Simulation summary

[r²SCAN] CsK2Ho(PO4)2 (space group P-3m1): shear modulus G = 34.9 GPa, tensile modulus = 88.2 GPa, transverse contraction ratio = 0.26, density = 4.27 g cm⁻³, bulk modulus of elasticity = 56.3 GPa, universal anisotropy index A^U = 1.6
[r2SCAN+rVV10 with HSE06 band edges] cubic NaF(100) covered by cubic LaTe(100) (remark: this method failed a lab check: a barrier's change between two metals on one substrate): electron injection barrier = 1.40 eV, hole injection barrier = 7.44 eV